We ran GGA-PBEsol on AsIn2Sb (space group P-4m2, #115) and found that its unit cell volume is 125.5 Å³ and its number of formula units Z is 1.